Calculated properties

Compound & Space group & System & Functional & Work of cleavage [meV/Å^2] & Mean in-plane tensile surface stress [N/m] \\
\hline
BaSn2O4H2 & No. 11 & (001)-oriented surface, terminated by Sn over Sn and H & r²SCAN+rVV10 & 34.8 & 0.2 \\